DFT results

Task: estimate the r²SCAN+rVV10 result for ordered AlSb0.5As0.5 in I-42d.
Answer: static permittivity εs in the screened Coulomb potential of a point charge 11.0